Calculated properties

r²SCAN gives Ga7P5Sb2 in R3m, no. 160 a unit-cell volume (hexagonal axes, Z = 3) of 947.2 Å³.
r²SCAN gives YSi9O2 in P-3m1, no. 164 a cell volume of 438.2 Å³ and a number of formula units Z of 2.
PET-MAD-S 1.6 (machine-learned potential) predicts that PbCd3SeTe3 in Pmm2, no. 25 has a volume of the unit cell (Z = 1) of 290.4 Å³.
r²SCAN+D3(BJ)-ATM gives antifluorite Li2O a unit-cell volume (12 atoms) of 93.89 Å³.
r²SCAN+rVV10 gives Li3WO3F3 in I4/mmm, no. 139 a volume of the unit cell of 382.8 Å³, a number of atoms in the cell of 40 and a volume per atom of 9.570 Å³.
rev-vdW-DF2 gives CuSnS3 in P21/m a cell volume V of 224.5 Å³ and a number of formula units Z of 2.
GGA-PBEsol predicts that Ga6P5As in C222, no. 21 has a cell volume (24 atoms) of 491.4 Å³.
r²SCAN+D4 gives AgHgSI in Pmma a unit cell volume of 467.0 Å³, a number of formula units Z of 4 and a volume per atom of 29.19 Å³.
HSEsol predicts that CsPb30Se30Br in R-3, no. 148 has a cell volume (hexagonal axes) of 5353 Å³ and a number of formula units Z of 3.
MS1 gives Ca2SnGeTe4 in P2/m, no. 10 a unit-cell volume of 252.9 Å³ and a number of formula units Z of 1.
r²SCAN gives Ba2FeOsO6 in R-3m, no. 166 a unit cell volume (hexagonal axes, Z = 6) of 820.2 Å³.
HSE06 gives Sr2MgSn3 in Cm, no. 8 a unit cell volume of 367.0 Å³ and a number of formula units Z of 2.